Computed values

SrMo₂O₄ (space group P2₁/m), element: Mo by PET-OMat, harmonic, on a structure that the potential relaxed and DFT didn't => one-dimensional root-mean-square displacement of molybdenum at 298 K (MLIP) 0.067 Å